Simulation summary

tetragonal K2CdGeO4 (I-4) by rMGGAC (remark: doubtful) => hole conductivity effective mass (directional harmonic mean) 5.524 m0
cubic MgHg3Te4 (P-43m), tellurium antisite on the mercury site by HSE06 => (2+/1+) charge transition level above the VBM 0.28 eV, (2+/1+) charge transition level below the CBM 0.49 eV, (1+/0) charge transition level above the VBM 0.34 eV, (1+/0) charge transition level below the CBM 0.43 eV
tetragonal RbK2O(NO2) (I4cm) by HSE06 => theoretical min. direct gap 1.22 eV, theoretical E_g^SOC 1.16 eV, theoretical lowest direct bandgap including spin-orbit interaction 1.22 eV
triclinic C16H18ClN3O (P-1) by r²SCAN+rVV10 => Cl quadrupolar coupling constant C_Q (absolute value) 67.5 MHz, frequency of the uppermost Cl NQR line 33.8 MHz
monoclinic C10H4Bi2S2 (P21/c), biaxial ε_∥ = +1%, (001) plane by HSE06+D3(BJ) (remark: doubtful) => theoretical smallest valence-to-conduction band gap at the same k-point 0.734 eV
rhombohedral AuIrTe2 (R-3m) by r²SCAN+rVV10 => elastic constant C11 128 GPa, elastic constant C12 50.2 GPa, elastic constant C13 65.2 GPa, elastic constant C33 257 GPa, elastic constant C44 7.6 GPa, elastic constant C14 -0.2 GPa
BaCrS3 (P63/mmc) by r2SCAN => worst-axis ρ_0λ 96.7 ×10⁻¹⁶ Ω m²
MgHgZn2Se4 (I-42m), at 300 K by r²SCAN+rVV10 => median mean free path Λ of thermal energy carriers 20 nm, median speed of heat-carrying phonons 1.6 km/s, median lifetime of heat-carrying phonons 13 ps